Calculated properties

r²SCAN+rVV10 run on CsPaTe3 (space group I4/mcm) finished: cell volume = 825.6 Å³, number of atoms in the cell = 20
PET-OMat-S+D3(BJ) (machine-learned potential) run on Bi4Sb4S6Te5Se (space group Pm) finished: cell volume = 564.8 Å³, number of atoms in the cell = 20, volume per atom = 28.24 Å³